Simulation summary

r²SCAN run on Al2CS (I-42d) finished: electron Fröhlich parameter αe = 0.523, electron-polaron binding energy Eb = 39 meV, electron polaron mass = 0.36 m0, hole Fröhlich coupling constant = 0.928, h⁺ polaron binding energy = 69 meV
r²SCAN+rVV10 and r²SCAN run on MgCl2·H2O (Pnma) finished: electron Fröhlich parameter αe = 2.31, electron-polaron binding energy Eb = 114 meV, electron polaron mass = 0.63 m0, effective longitudinal optical phonon frequency = 48 meV
r²SCAN run on As₂BaCaO₇ (P-1) finished: electron Fröhlich parameter αe = 3.13, electron-polaron binding energy Eb = 140 meV, electron polaron mass = 0.97 m0, hole Fröhlich coupling constant = 13.3, effective longitudinal optical phonon frequency = 43 meV
r²SCAN run on Al₃CaLaO₇ (P2₁) finished: electron Fröhlich parameter αe = 2.78, electron-polaron binding energy Eb = 166 meV, electron polaron mass = 0.96 m0, hole Fröhlich coupling constant = 10.2, effective longitudinal optical phonon frequency = 57 meV